DFT results

Task: estimate the MEAM (force field) result for CoFe in P21/m, #11.
Answer: conventional cell volume 45.78 Å³ and number of formula units Z 2

Task: estimate the GGA-PBEsol result for Co2Pt2Cu in Imm2, #44.
Answer: unit cell volume (10 atoms) 126.8 Å³ and volume per atom 12.68 Å³

Task: estimate the r²SCAN+D3(BJ) result for GaAl3B2Sb6 in P3m1, #156.
Answer: unit-cell volume 301.6 Å³ and number of formula units Z 1

Q: What does r²SCAN give for Rh2FeGa in Fm-3m, #225?
A: The volume of the unit cell (16 atoms) is 214.7 Å³.